Simulation summary

Q: What does r²SCAN with HSE06 band edges give for a Zr atom occupying a Sc lattice site (Zr_Sc) in half-Heusler ScAuSn?
A: The transition level above valence band (+1/0) is 0.29 eV and the transition level below conduction band (+1/0) is 0.02 eV.

Q: What does r²SCAN with HSE06 band edges give for a substitutional Ga impurity (Ga_Si) in diamond cubic silicon?
A: The transition level above valence band (0/-1) is 0.14 eV and the transition level below conduction band (0/-1) is 1.00 eV.
Experiment gives Si (Fd-3m) a defect level above the valence band of 0.067 eV (for Ga, acceptor) and a defect level above the valence band of 0.074 eV (for Ga, shallow acceptor).

Task: estimate the HSE06 result for a missing Ge atom (V_Ge) in ordered ZnGe0.5Si0.5P2 in I-4 (remark: further charges may be stable).
Answer: transition level above valence band (+2/+1) 0.43 eV, transition level below conduction band (+2/+1) 1.45 eV, transition level above valence band (+1/0) 0.71 eV, transition level below conduction band (+1/0) 1.17 eV, transition level above valence band (0/-3) 1.76 eV and transition level below conduction band (0/-3) 0.13 eV

Q: What does HSE06 give for a Sn atom occupying an In lattice site (Sn_In) in luzonite-type In0.25Ga0.75As (remark: further charges may be stable)?
A: The transition level above valence band (+1/0) is 1.00 eV and the transition level below conduction band (+1/0) is 0.00 eV.

Q: What does r²SCAN+rVV10 with HSE06 band edges give for antisite Rb on the Y sublattice (Rb_Y) in Rb1 S2 Y1 in R-3m (remark: further charges may be stable)?
A: The transition level above valence band (-1/-2) is 1.07 eV and the transition level below conduction band (-1/-2) is 2.20 eV.

Task: estimate the r2SCAN result for a Ca–Ga defect pair (Ca_Al–Ga_Al) in wurtzite aluminum nitride.
Answer: transition level above valence band (+1/0) 0.03 eV and transition level above valence band (0/-1) 0.65 eV

Task: estimate the HSE06 result for Co at an interstitial site (Co_i) in amorphous lanthanum-oxygen (40 at.% La and 60 at.% O) (average over sites) (remark: this method failed its lab check; a learned potential made the glass).
Answer: transition level above valence band (+1/0) 3.98 eV and transition level below conduction band (+1/0) 0.79 eV

Task: estimate the HSE06 result for a Ga atom occupying a Ge lattice site (Ga_Ge) in KGeH3 (potassium germyl) in P21/m.
Answer: transition level above valence band (+1/-1) 2.07 eV and transition level below conduction band (+1/-1) 1.04 eV

Q: What does HSE06 give for an As atom occupying a S lattice site (As_S) in SbPS4 (antimony thiophosphate) in P-1 (Wyckoff site 2i, x = 0.2, y = 0.87, z = 0.75) (remark: further charges may be stable)?
A: The transition level above valence band (+1/-1) is 1.11 eV and the transition level below conduction band (+1/-1) is 1.64 eV.

Q: What does r2SCAN give for a C–S defect pair (C_B–S_N) in zinc-blende boron nitride (remark: C_B–S_N(0) can rearrange into a lower defect; C_B–S_N(-2) can rearrange into a lower defect; C_B–S_N(-2) has rearranged away from the named sites; C_B–S_N can rearrange into a lower defect)?
A: The transition level above valence band (0/-2) is 4.90 eV.

Q: What does r²SCAN with HSE06 band edges give for a P atom occupying a Si lattice site (P_Si) in O6 Si2 Ti1 in C2/c?
A: The transition level above valence band (+1/0) is 4.22 eV and the transition level below conduction band (+1/0) is 1.00 eV.

Task: estimate the HSE06 result for N vacancy in Mg2SnGeN4 in Pmn21 (site 2a at 0 0.36 0.11) (remark: further charges may be stable).
Answer: transition level above valence band (+3/+1) 0.36 eV, transition level below conduction band (+3/+1) 2.37 eV, transition level above valence band (+1/0) 2.44 eV and transition level below conduction band (+1/0) 0.29 eV